DFT results

Calculations on Mg$_{3}$Ni/amorphous SiO$_{2}$ with r²SCAN (remark: a learned potential made the glass) yield an effective work function of 3.465 eV and a work function of the parted electrode of 3.358 eV.
Calculations on Co$_{3}$Ag/amorphous SiO$_{2}$ with r²SCAN (remark: a learned potential made the glass) yield an effective work function of 3.910 eV, a work function of the parted electrode of 4.012 eV and a unrelaxed work of separation of 0.351 J/m².
With r²SCAN, we obtain for crystalline TaZrC2 on amorphous ZrO2 with 7 O/nm² between them (remark: a learned potential made the glass; this method failed its lab check) an effective work function of 3.630 eV.
With r²SCAN, we obtain for crystalline W$_{3}$YN$_{4}$/amorphous HfSiO$_{4}$, with 7 interfacial O atoms per nm² (remark: a learned potential made the glass; this method failed its lab check) an effective work function of 4.773 eV.
With r²SCAN, we obtain for crystalline HfWN$_{2}$/amorphous HfO$_{2}$ (remark: a learned potential made the glass; this method failed its lab check) an effective work function of 4.422 eV.
Calculations on Hf3Ca on amorphous HfO2 with r²SCAN (remark: a learned potential made the glass; this method failed a lab check: effective work function on HfO₂) yield an effective work function of 3.29 eV.
With r²SCAN, we obtain for crystalline Mo$_{3}$Y/amorphous ZrO$_{2}$ (remark: a learned potential made the glass; this method failed its lab check) an effective work function of 3.365 eV.
Calculations on largely disordered Y/amorphous Al$_{2}$O$_{3}$, with 4.5 interfacial O atoms per nm² with r²SCAN (remark: a learned potential made the glass; this method failed its lab check) yield an effective work function of 3.253 eV.